[r2SCAN+rVV10] Sc2SbTe (P4/mmm): compression modulus = 72 GPa
[r2SCAN] zircon-type ZrSiO4: compression modulus = 226 GPa [measured: bulk modulus = 227.98 GPa (zircon, single crystal, 298 K, adiabatic, Hill average from single-crystal elastic constants, ultrasonic pulse)]
[PET-OMAD-S (machine-learned potential)] IrSnPb (P4/nmm), 1 + 1 superlattice: compression modulus = 100 GPa
[r2SCAN] Mn3Ga2O8 (C2/m): compression modulus = 123 GPa
[PBEsol] RbIrTe2 (P6_3/mmc): compression modulus = 48 GPa
[r2SCAN] antiperovskite La3AlN: compression modulus = 69 GPa
[r2SCAN+rVV10] CsHfReN4 (R-3m): compression modulus = 43 GPa
[PBEsol] SO3 (R-3c): compression modulus = 184 GPa
[r2SCAN] ZnTi(SO4)3 (R3c): compression modulus = 69 GPa
[MACE-MPA-0 (machine-learned potential)] TiGe3 (Cmcm): compression modulus = 106 GPa
[r2SCAN+rVV10] ordered MoTe1.5Se0.5 (P3m1): compression modulus = 42 GPa
[r2SCAN] SrAuZnGa2 (I-4m2): compression modulus = 68 GPa